{"compound": "C40 vanadium disilicide", "method": "GGA-PBE", "unit cell volume (Z = 3) [Å³]": 114.9}
{"compound": "hexagonal BaSr", "space_group": "P6_3/mmc", "method": "MS-B86bl", "volume of the unit cell [Å³]": 253.0, "number of formula units Z": 2}
{"compound": "spinel CoNi2O4", "space_group": "Fd-3m", "method": "r2SCAN+U", "unit cell volume [Å³]": 549.4, "number of formula units Z": 8}
{"compound": "B6N5P", "space_group": "R3", "method": "GFN1-xTB (tight binding)", "volume of the unit cell (hexagonal axes, 36 atoms) [Å³]": 247.6, "volume per atom [Å³]": 6.879}